Computed values

With optPBE-vdW, we obtain for CdHg$_{4}$S$_{4}$Se (Imm2) a volume of the conventional unit cell (20 atoms) of 559.3 Å³ and a volume per atom of 27.96 Å³. Calculations on HgNbO$_{3}$ (P$\bar{1}$) with r2SCAN+D4 yield a volume of the conventional unit cell of 150.9 Å³ and a number of atoms in the cell of 10.